| Crystal | Space group | System | Theory | Remark | Magnetic moment per atom [μB per atom] | lab value |
|---|---|---|---|---|---|---|
| Y$_3$Co$_4$ | Immm | - | DFT-r2SCAN | - | 0.00 | - |
| Rb2Ni3F8 | C2/m | - | r2SCAN+U | - | 0.46 | - |
| infinite-layer CaFeO$_2$ | P4/mmm | - | optB88-vdW | - | 0.77 | - |
| skutterudite UPt$_4$Ge$_{12}$ | - | - | DFT-r2SCAN | - | 0.12 | - |
| VWO$_5$ | C2/m | - | r2SCAN+U+rVV10 | the magnetic order is undecided | 0.14 | - |
| Ni$_3$Mn$_2$Sb(PO$_4$)$_6$ | P1 | - | r2SCAN+U | - | 0.36 | - |
| MnRuBr6 | C2/m | -1.6% biaxial strain in the (010) plane | r2SCAN+rVV10 | - | 0.84 | - |
| MnFeIrGa | F$\bar{4}$3m | - | DFT-r2SCAN | - | 1.75 | - |
| MnNiRhPt | Pmmm | - | DFT-r2SCAN | - | 0.33 | - |
| NbAuSn$_2$ | P3$_1$ | - | DFT-r2SCAN | - | 0.00 | - |
| La$_3$Ga$_2$CrO$_9$ | P$\bar{3}$m1 | - | r2SCAN+U | - | 0.00 | - |
| LuMgTi$_4$Co$_6$ | I4/mmm | - | DFT (LDA) | - | 0.00 | - |
| NiFeCrO$_4$ | P2$_1$ | - | r2SCAN+U | - | 0.43 | NiFeCrO4 (Fd-3m): saturation moment per atom 0.11 μB (per formula unit, saturation at 0 K, magnetization) |
| MnSiO3 | P21/c | - | MS2 | in its own antiferromagnetic order | 0.00 | - |
| V4Fe3Ru2 | P-3m1 | - | DFT-r2SCAN | - | 0.62 | - |
| FePdNi$_2$ | P4/mmm | - | DFT (LDA) | - | 1.14 | - |
| MnBiO4 | I41/amd | - | DFT (LDA) | - | 0.33 | - |
| LaMnSbO$_6$ | P312 | -2% isotropic strain within the (10$\bar{1}$0) plane | DFT-r2SCAN | - | 0.33 | - |
| WRh$_2$Cu | - | (100)-oriented film, ~8 Å thick ({110} of the parent tetragonal lattice), outermost Cu replaced by Co | BEEF-vdW | - | 0.17 | - |
| KCeSiSe$_4$ | P2$_1$ | - | r2SCAN+rVV10 | - | 0.14 | - |
| pyrochlore Bi$_2$Ir$_2$O$_7$ | - | - | DFT-r2SCAN | - | 0.00 | - |
| Ta$_2$WSi$_6$ | C222 | - | DFT-r2SCAN | - | 0.00 | - |
| TiV2S4Se2 | P-3m1 | on the lattice of TiSn2S4Se2 | DFT (LDA) | - | 0.24 | - |
| o-MAX TiMo$_2$AlC$_2$ | - | - | DFT-r2SCAN | - | 0.00 | - |